{"formula": "YMnNiC2", "sg": "I-4m2", "xc": "r²SCAN", "energy above the convex hull [meV atom⁻¹]": 255, "cohesive energy Ec [eV/atom]": 5.57, "N(EF) [per eV per atom]": 0.43, "bare Sommerfeld coefficient [mJ/(mol K²)]": 5.00, "ρ [g/cm³]": 6.63}